Cs3Y3USe8 [R-3m] by r²SCAN+rVV10 => site moments (U) 1.98 μB
CrPd₂O₆ [C2/m], 2D sheet, 1L by rVV10 => cleavage energy 0.44 J/m2